Simulation summary

Within r²SCAN+U, orthorhombic sodium gallium molybdenum fluoride (Na₂GaMoF₈) (No. 65) is found to have a mean local plus induced spin moment per Mo atom of 3 μB. Within DFT (PBEsol), orthorhombic zirconium ruthenium palladium silicide (Zr₂Ru₃PdSi₃) (No. 38) is found to have a lowest ω_opt(Γ) (< 0 if imaginary) of 98.86 cm^-1. The 119Sn nuclear gamma resonance (NGR) spectrum of hexagonal hafnium zinc tin nitride (Hf₄ZnSnN₂) (No. 187) was studied in r2SCAN meta-GGA, where its Sn isomer shift relative to CaSnO₃ or SnO₂ equals 1.96 mm/s, its tin quadrupole splitting Δ equals 1.97 mm/s, its electric field gradient Vzz at Sn equals -23.8 ×10²¹ V/m² and its tin electric field gradient (EFG) asymmetry parameter equals 0.00. Within a search for hops corrected in HSE06 (with a learned potential, which alone relaxed some or all structures), Ca2Al2O5 (Ima2) (ion: Cu, by: interstitial, directions: 1) (remark: here with no correction for the supercell's size) is found to have a copper interstitial migration energy along the most favorable pathway (HSE06) of 0.46 eV. Within r2SCAN meta-GGA, tetragonal Cd₅S₄Se (No. 82) (remark: without LO-TO splitting) is found to have a highest phonon wavenumber at q = 0 (without LO–TO splitting) of 287 cm^-1. Within r2SCAN meta-GGA, cubic intermetallic TaFe₄Co (No. 216) is found to have a plasma frequency of 3.11 eV, an rms band velocity at the Fermi level of 2.00 ×10⁵ m/s, a ρ0 × λ of 13.7 ×10⁻¹⁶ Ω m² and a transport spin polarisation of 48 %. Within r2SCAN meta-GGA, monoclinic nickel gold nitride (Ni₄AuN) (No. 15) is found to have a Fermi-level density of states of 0.67 per eV per atom. NiCu (Cmmm) was studied in r2SCAN meta-GGA, where its Fermi-level density of states equals 0.62 per eV per atom. Within r2SCAN meta-GGA, CuF2 (I4/mmm) (remark: not the ground state) is found to have a magnetic moment of 0.00 Bohr magnetons per atom. The 119Sn Mössbauer spectrum of LaCo4Sn12 (Im-3) was studied in r2SCAN meta-GGA, where its Sn isomer shift relative to CaSnO₃ or SnO₂ equals 2.23 mm/s, its tin quadrupole splitting Δ equals 1.79 mm/s and its electric field gradient Vzz at Sn equals -20.6 ×10²¹ V/m². Within MACE-MPA-0 (machine-learned potential), orthorhombic intermetallic Ag₅Au (No. 47) is found to have an enthalpy of formation of -0.02 eV atom⁻¹. Within r²SCAN+rVV10, amorphous Si76Al24 oxynitride with 5% N (remark: a learned potential made the glass) is found to have a high-frequency dielectric constant ε∞ of 2.32 and an ε(0) of 4.68. Within r2SCAN meta-GGA, a substitutional tin impurity at the gallium site paired with an indium vacancy in monoclinic indium gallium zinc oxide (InGaZnO₄) (No. 10) (an ordered alloy) (remark: Sn_Ga–v_In(0) can rearrange into a lower defect; Sn_Ga–v_In(-1) can rearrange into a lower defect; Sn_Ga–v_In can rearrange into a lower defect) is found to have a metastable transition level ε(0/1-) measured from the VBM of 0.21 eV. triclinic C₅H₁₂CuIN₂S (No. 2) was studied in r²SCAN+rVV10, where its shear modulus equals 8.0 GPa, its tensile modulus equals 20.4 GPa, its Poisson ratio equals 0.28, its ρ equals 2.24 g/cm3, its hydrostatic bulk modulus equals 14.5 GPa and its universal anisotropic index equals 1.1. tetragonal copper beryllium gallium selenide (CuBe₂GaSe₄) (No. 82) (temperature: 300) was studied in Boltzmann equation in r²SCAN, where its orientation-averaged phonon thermal conductivity at 300 K from r²SCAN Boltzmann transport calculations equals 14.53 W/(m·K), its minimum over directions of the r2SCAN lattice thermal conductivity (LTC) at 300 K equals 14.36 W/(m·K), its maximum-to-minimum directional phonon thermal conductivity ratio at 300 K from the r²SCAN functional equals 1.02, its average frequency-normalised phonon broadening at 300 K at the r2SCAN level equals 0.8 % and its proportion of κL due to wave-like phonon tunnelling at 300 K (Boltzmann equation, r2SCAN) equals 0.59 %. Within r2SCAN meta-GGA, orthorhombic intermetallic LaCu₆In₆ (No. 71) is found to have a real permittivity ε′ at 633 nm of -9.7 and an imaginary part of the dielectric function at 633 nm of 32. Within r²SCAN+U, monoclinic silver chromium oxide (AgCrO₂) (No. 13) (at 600 K) is found to have a κL of 18 W/(m·K), a lattice thermal conductivity κl in the absence of isotopic disorder of 18 W/(m·K), a lattice thermal conductivity at a grain size of 100 nm of 13 W/(m·K), a phonon thermal diffusivity of 5.6 mm²/s, a CV of 3.22 MJ/(m³ K) and an anharmonic phonon line width in % of frequency (heat-capacity-weighted average) of 1.5. Within HSE06 hybrid DFT, orthorhombic Cu₂CdSiS₄ (No. 31) is found to have a computed smallest direct gap of 2.38 eV. As measured, it has a band gap of 2.45 eV (orthorhombic). Ga8As7Sb (I-42m) was studied in r2SCAN meta-GGA, where its enthalpy of formation equals -0.42 eV atom⁻¹. trigonal magnesium cadmium selenide (MgCdSe₂) (No. 156) was studied in r²SCAN+rVV10, where its vibrational free energy F_vib at T = 50 K equals 28 meV per atom, its vibrational free energy F_vib at T = 100 K equals 22 meV per atom, its vibrational free energy F_vib at T = 200 K equals -1 meV per atom, its vibrational free energy F_vib at T = 298 K equals -35 meV per atom, its vibrational free energy F_vib at T = 600 K equals -183 meV per atom and its vibrational free energy F_vib at T = 1000 K equals -439 meV per atom. Within HSE06 hybrid DFT, orthorhombic radium titanium oxide (RaTi₂O₅) (No. 62) is found to have a HSE06 Fermi surface complexity factor for electrons of 1.6, a smallest principal electron effective mass (HSE06) of 1.25 m_0, a HSE06 conduction-band effective mass in the heavy-mass direction of 19.45 m_0, a smallest HSE06 direct gap between the first and second conduction bands near the band edge of 0.00 eV, an assured Fermi surface complexity factor for electrons from HSE06 of 1.6 and an assured m*_DOS,e (HSE06) of 2.92 m_0. Within r2SCAN meta-GGA, triclinic Ho₂CuGe₄O₁₂ (No. 2) (at 600 K) is found to have a force from third-order IFCs as % of that from second-order IFCs at classical thermal displacements of 21, a Γ_4ph as a percentage of Γ_total for heat-carrying phonons of 23 and a percentage of κ_lat carried by phonon coherences of 26. Within r²SCAN+U, cubic thallium calcium nickel fluoride (Tl₂CaNiF₆) (No. 225) is found to have a maximum integrated spin magnetization within an atomic sphere of 1.76 μB. Within CHGNet 0.3.0 (machine-learned potential), Rh3IrAl4 (P4/mmm) (+1% biaxial strain in the (110) plane) is found to have an elastic strain energy of 1.691 meV per atom and a half-trace of the in-plane stress tensor (compression negative) of 1.911 GPa.